1. tetragonal Mg2ZnN2 [I4/mmm, no. 139]: PET-OMat-S+D3(BJ) (machine-learned potential) unit cell volume (Z = 2) 117.6 Å³
2. tetragonal Pt2CdCu [P4mm, no. 99]: r2SCAN+rVV10 cell volume V (4 atoms) 60.68 Å³
3. cubic Mn2Co21B6 [Fm-3m, no. 225]: r²SCAN cell volume 1130 Å³, number of atoms in the cell 116
4. orthorhombic Ta2VN3 [Immm, no. 71]: MACE-MPA-0 (machine-learned potential) (remark: doubtful: it relaxed to a cell whose proportions differ from the given one's by over 8%) unit-cell volume 122.0 Å³, number of atoms in the cell 12
5. orthorhombic Fe3Pd13 [Amm2, no. 38]: r²SCAN cell volume V 465.9 Å³, number of atoms in the cell 32
6. BaYAuTe3 [C2/m]: r2SCAN+rVV10 unit cell volume 781.4 Å³, number of formula units Z 4, volume per atom 32.56 Å³
7. MnNb2N3 [Cmcm]: r²SCAN conventional cell volume 1014 Å³, number of atoms in the cell 96, volume per atom 10.56 Å³
8. orthorhombic CaAuZn2Ga [Fmm2, no. 42]: GGA-PBEsol volume of the conventional unit cell (20 atoms) 381.3 Å³